DFT results

With rigid-ion Morse (force field), we obtain for orthorhombic Sr$_{3}$CaO$_{4}$ (Cmmm, no. 65) a cell volume V of 257.9 Å³ and a number of formula units Z of 2.
Calculations on hexagonal MgTi$_{2}$B$_{6}$ (P6/mmm, no. 191) with PET-MAD-S 1.6 (machine-learned potential) yield a cell volume V (9 atoms) of 78.21 Å³ and a volume per atom of 8.690 Å³.
Calculations on orthorhombic Bi$_{3}$InTe$_{6}$ (Cmc2$_{1}$, no. 36) with HSE06 yield a cell volume V of 1440 Å³, a number of formula units Z of 4 and a volume per atom of 36.01 Å³.
Calculations on trigonal TaSi$_{3}$C$_{2}$Ge$_{2}$ (P3m1, no. 156) with r2SCAN yield a cell volume V (8 atoms) of 128.4 Å³.
Calculations on La2HfSe5 (Pbam) with r2SCAN yield a cell volume V of 415.8 Å³, a number of formula units Z of 2 and a volume per atom of 25.99 Å³.
Calculations on rhombohedral SnGe$_{3}$S$_{2}$Se$_{2}$ (R3m, no. 160) with PET-OMat-S (machine-learned potential) yield a cell volume V (hexagonal axes) of 567.7 Å³ and a number of formula units Z of 3.
Calculations on orthorhombic SrTiO$_{3}$ (Amm2, no. 38) with rigid-ion Morse (force field) (remark: doubtful) yield a cell volume V (Z = 2) of 120.7 Å³.
With EAM (force field), we obtain for Mo3Ni (Cmmm) (remark: doubtful: it relaxed to a cell whose proportions differ from the given one's by over 8%) a cell volume V of 118.9 Å³ and a number of atoms in the cell of 8.
Calculations on C8H8AgN3O3 (P-1) with r²SCAN+rVV10 yield a cell volume V of 443.4 Å³ and a number of atoms in the cell of 46.
With r2SCAN, we obtain for HfPd2Au (I4/mmm) a cell volume V of 131.8 Å³ and a number of atoms in the cell of 8.
Calculations on CrF3 (R-3c) with PBE yield a cell volume V (hexagonal axes, Z = 6) of 301.4 Å³.
With PBEsol, we obtain for In4AlAs2Bi3 (Imm2) a cell volume V (20 atoms) of 650.3 Å³.
With r2SCAN, we obtain for orthorhombic TiWCo$_{4}$ (Pmma, no. 51) (remark: doubtful) a cell volume V of 148.3 Å³ and a number of formula units Z of 2.
Calculations on tetragonal LiSrS (P4/nmm, no. 129) with r2SCAN yield a cell volume V (6 atoms) of 166.6 Å³.
With PET-MAD-S 1.6 (machine-learned potential), we obtain for B1 NaF a cell volume V of 97.17 Å³ and a number of formula units Z of 4.
Calculations on SiSn (Cm) with PET-OMAD-S (machine-learned potential) yield a cell volume V of 337.0 Å³, a number of atoms in the cell of 16 and a volume per atom of 21.07 Å³.
Calculations on hexagonal ordered LaCuGe$_{0.5}$Sn$_{0.5}$ (P$\bar{6}$m2, no. 187) with LDA yield a cell volume V of 132.5 Å³ and a number of atoms in the cell of 6.
Calculations on wurtzite-stannite Li$_{2}$CdGeS$_{4}$ with r²SCAN+D4 yield a cell volume V of 336.2 Å³, a number of formula units Z of 2 and a volume per atom of 21.01 Å³.
Calculations on cubic RuIr$_{7}$ (Fm$\bar{3}$m, no. 225) with LDA yield a cell volume V of 443.9 Å³, a number of atoms in the cell of 32 and a volume per atom of 13.87 Å³.
With r2SCAN, we obtain for orthorhombic La$_{11}$Fe$_{4}$Ga$_{9}$ (Cmmm, no. 65) a cell volume V of 1182 Å³, a number of atoms in the cell of 48 and a volume per atom of 24.63 Å³.
Calculations on orthorhombic AgPt$_{3}$O$_{6}$ (Cmmm, no. 65) with r2SCAN yield a cell volume V (Z = 2) of 233.8 Å³.
With r²SCAN+rVV10, we obtain for tetragonal CuAuIn$_{2}$Se$_{4}$ (I$\bar{4}$2m, no. 121) a cell volume V of 409.6 Å³ and a number of formula units Z of 2.
With HSE12, we obtain for orthorhombic FeSi$_{4}$ (Fmmm, no. 69) a cell volume V (20 atoms) of 275.9 Å³.
Calculations on hexagonal WHf$_{3}$Te$_{8}$ (P$\bar{6}$m2, no. 187) with r²SCAN+rVV10 yield a cell volume V (12 atoms) of 354.4 Å³ and a volume per atom of 29.54 Å³.